Calculated properties

crystal	symmetry	theory	result
WMoRhAg	Pmmm, No. 47	DFT (r2SCAN)	volume of the unit cell (4 atoms) 61.02 Å³
Si₄C₃Ge	P4̄3m, No. 215	SevenNet-0 (machine-learned potential)	unit cell volume 101.5 Å³; number of atoms in the cell 8
TiRuS3	Pna21	r²SCAN+rVV10	cell volume 326.0 Å³; number of formula units Z 4
RuPt2Ni2Al5	P4mm	DFT (PBEsol)	cell volume (Z = 1) 130.6 Å³; volume per atom 13.06 Å³
Zn15Ni13Co2O30(OH)2	Cm	r²SCAN+U	conventional cell volume (Z = 2) 1201 Å³
GdNi₄In	F4̄3m, No. 216	DFT (PBEsol)	volume of the conventional unit cell 337.9 Å³; number of formula units Z 4
K₂FeP₂O₆	C2/m, No. 12	r²SCAN+U	cell volume V 294.4 Å³; number of formula units Z 2
ordered GaAs₀.₈Sb₀.₂	Imm2, No. 44	DFT (r2SCAN)	cell volume V 477.8 Å³; number of atoms in the cell 20